trigonal K3Mg2PdF9 (space group P-3m1) by DFT-r2SCAN → hull distance 15 meV per atom, atomization energy per atom 4.28 eV/atom, ρ 3.62 g/cm³
Tl4Bi3MnS8 (space group R-3m) by r²SCAN+rVV10 → net magnetic moment μ 0.27 μ_B/atom